DFT results

RbUTeSe (R3m) / r²SCAN+rVV10 shifted to the HSE06 gap / calculated absorption threshold measured from the band-gap energy: 0.00 eV / photon energy hν at the 10 per micron onset of direct absorption: 1.13 eV / direct absorption coefficient at 589 nm: 10 per μm / ideal PCE at 0.5 μm absorber thickness (direct transitions only): 32.1 %
C12H14CoN4O5Se2 (P-1) / r²SCAN+rVV10 / elastic stiffness constant C24: -4.5 GPa / elastic stiffness constant C25: -1.1 GPa / elastic stiffness constant C26: 1.7 GPa / elastic stiffness constant C34: 1.8 GPa / elastic stiffness constant C35: -9.3 GPa / elastic stiffness constant C36: -0.3 GPa
Ti6CoBi2 (P-62m) / r2SCAN / calculated SOC-corrected band gap: 0.00 eV
MnFe2Ni (I4/mmm), -1% biaxial strain in the (001) plane / r2SCAN (remark: doubtful: it relaxed to a cell whose proportions differ from the given one's by over 8%) / lowest optical phonon frequency at Γ (imaginary shown as negative): 173.5 cm-1
Ta3Mn (Cmmm) / PBEsol / lowest optical phonon frequency at Γ (imaginary shown as negative): 82.34 cm-1
Sr3Ge2Si2 (C2/m) / r2SCAN / mean Sr Bader volume: 20.7 Å³ / mean Ge Bader volume: 34.9 Å³ / mean Si Bader volume: 27.4 Å³
AgBiO2 (P63/mmc) / HSE06 / calculated band-gap energy: 1.65 eV
CaAuAg (Imm2) / HSE03 (remark: without LO-TO splitting) / highest optical phonon frequency at Γ: 189 cm-1
YFe2CmO6 (Pmc21) / HSE06 / maximum magnitude of the sphere-integrated Cm moment: 6.39 μ_B / maximum absolute local magnetic moment on Fe (atomic-sphere integration): 3.98 μ_B
non-crystalline O-Hf (33.3 at.% Hf, balance O), boron-on-hafnium substitution (BHf) / HSE06 (remark: this method missed its lab check; a learned potential made the glass; only 3 of 6 sites gave a value) / 1σ site-to-site variation in the vertical trap level above E_V, charge state change 0 to -1: 0.28 eV
LuGe3O6H3 (R3m) / r2SCAN / formation energy from the elements: -1.48 eV/atom
Cs3Na2ScF9 (P-3m1) / HSE06 / calculated energy gap for one spin direction: 9.59 eV
ZrCoSn (P-62m) / r2SCAN (remark: metallic, and in good metals electrons carry most of the heat) / Pugh's ductility index (B/G): 1.81 / longitudinal wave velocity: 5.38 km/s / transverse sound velocity: 3.04 km/s / average sound speed v_avg: 3.38 km/s / θ_Debye: 386 K / minimum phonon thermal conductivity: 0.94 W/(m·K)
In4GaP3As2 (Imm2) / PET-OMat-S (machine-learned potential) / formation energy from the elements: -0.24 eV/atom
LiCdInSe3 (Cm), +2% biaxial strain in the (010) plane / PBEsol / mean atomic volume: 27.2 A^3/atom
BaCaMgAsP (Cmc21), oxygen-on-arsenic substitution (OAs), in the growth that favours it most / r²SCAN+rVV10 with HSE06 band edges (remark: further charges may be stable) / formation energy ΔE_f with the Fermi level at the center of the bandgap: 1.83 eV
Y5AuAl4 (P4/mmm) / r2SCAN / mean atomic volume: 23.4 A^3/atom
RbVO2(SO4) (P212121) / r²SCAN shifted to the HSE06 gap / index of refraction along a at a wavelength of 589 nm: 1.91 / n (E ∥ b, λ = 589 nm): 1.89 / RI at 589 nm (along c): 1.80
HfNb3C4 (Cmmm) / PBEsol / mean atomic volume: 11.3 A^3/atom
Sr2Zn5Ga3 (P-4m2) / r2SCAN / formation energy from the elements: -0.35 eV/atom
Ca2CmTaO6 (Pc) / r2SCAN / mean atomic volume: 13.3 A^3/atom
Rb3Sc2UTe6 (C2/m) / r²SCAN+rVV10 / energy above the convex hull: 10 meV atom⁻¹ / crystal binding energy relative to isolated atoms: 4.05 eV/atom / volumetric mass density: 5.27 g cm⁻³ / E_form (SOC): -1.371 eV/atom
Cs2HoTmSe4 (P2/m) / r²SCAN+rVV10 / NN Tm–Se separation: 2.84 Å / NN Ho–Se separation: 2.86 Å / NN Cs–Se separation: 3.55 Å
Zr2Fe2RhIrAl2 (P-4m2) / r2SCAN / number of electrons in occupied 5d states per Ir atom: 8.0 / centroid of the occupied Ir 5d PDOS (E_VBM = 0): -3.54 eV / number of electrons in occupied 3p states per Al atom: 2.3 / centroid of the occupied Al 3p PDOS (E_VBM = 0): -3.40 eV